Simulation summary

Calculations on GaIn2S3 in P-3m1 with DFT-PBEsol yield a cell volume (Z = 1) of 123.3 Å³ and a volume per atom of 20.54 Å³.
With hybrid DFT (HSE06), we obtain for AgCo3Ca2 in R-3m (remark: doubtful) a volume of the conventional unit cell (hexagonal axes) of 342.7 Å³ and a number of atoms in the cell of 18.